First-principles data

At the r2SCAN level, orthorhombic MoMn3B4 (Cmc21, no. 36) shows a total moment μ_tot of 7.3 μB per formula unit.
At the r2SCAN level, orthorhombic ZnTa2O5 (Cmcm, no. 63) shows a total moment μ_tot of 0.00 μB per formula unit.
At the r2SCAN level, triclinic Mn13Ge2 (P-1, no. 2) shows a total moment μ_tot of 0.00 μB per formula unit.
According to r²SCAN+U, orthorhombic Cs4Mn3(AsF6)F9 (Cmcm, no. 63) has a total moment μ_tot of 0.00 μB per formula unit.
At the r2SCAN level, Sm3Ru2Ga3 (Cmcm) (remark: 4f moments left out) shows a total moment μ_tot of 0.00 μB per formula unit.
According to r2SCAN, triclinic CrTiO2N (P-1, no. 2) has a total moment μ_tot of 0.00 μB per formula unit.
According to r2SCAN, trigonal Re2S3Te (P3m1, no. 156) (remark: another spin order may be lower) has a total moment μ_tot of 0.62 μB per formula unit.
According to r2SCAN, monoclinic AgNiCoO4 (P21, no. 4) has a total moment μ_tot of 0.00 μB per formula unit.
According to r2SCAN, trigonal Co8Al7 (P-3m1, no. 164) (remark: the magnetic order is undecided) has a total moment μ_tot of 3.64 μB per formula unit.
According to r2SCAN, Zr3Os3SiP2 (P-62m) has a total moment μ_tot of 0.00 μB per formula unit.
According to r²SCAN+rVV10, tetragonal Zn2BeMoN4 (I-4, no. 82) has a total moment μ_tot of 0.00 μB per formula unit.
At the LDA level, orthorhombic MnCoB2 (Pmn21, no. 31) (remark: other calculations of this phase find no net moment) shows a total moment μ_tot of 1.84 μB per formula unit.
According to optB88-vdW, rhombohedral CoAg (R-3m, no. 166) (remark: another spin order may be lower) has a total moment μ_tot of 1.71 μB per formula unit.
At the r2SCAN level, tetragonal SrThOs4Si4 (P4/mmm, no. 123) shows a total moment μ_tot of 0.00 μB per formula unit.
At the r2SCAN level, LaO (P4/nmm) (remark: the magnetic order is undecided) shows a total moment μ_tot of 0.11 μB per formula unit.
At the r²SCAN+U level, monoclinic MnTaO4 (P21/c, no. 14) (remark: the magnetic order is undecided) shows a total moment μ_tot of 4.00 μB per formula unit.
At the r2SCAN level, orthorhombic BaCuB2O5 (Pmmm, no. 47) shows a total moment μ_tot of 0.00 μB per formula unit.
At the r2SCAN level, hexagonal BaGaGe (P63/mmc, no. 194) shows a total moment μ_tot of 0.00 μB per formula unit.
According to r2SCAN, orthorhombic Nb5B3 (Cmcm, no. 63) has a total moment μ_tot of 0.00 μB per formula unit.
At the r²SCAN+rVV10 level, tetragonal InSn2Sb (I-42d, no. 122) shows a total moment μ_tot of 0.00 μB per formula unit.
At the r²SCAN+D4 level, monoclinic Sb3AsTe6 (P21/m, no. 11) shows a total moment μ_tot of 0.00 μB per formula unit.
At the r2SCAN level, tetragonal Co2PdNi9 (P4/mmm, no. 123) shows a total moment μ_tot of 10.63 μB per formula unit.
According to r²SCAN+U, cubic Ba2NiPuO6 (Fm-3m, no. 225) has a total moment μ_tot of 4.0 μB per formula unit.
According to r²SCAN+U, triclinic KV3O6 (P1, no. 1) (remark: the magnetic order is undecided) has a total moment μ_tot of 4.0 μB per formula unit.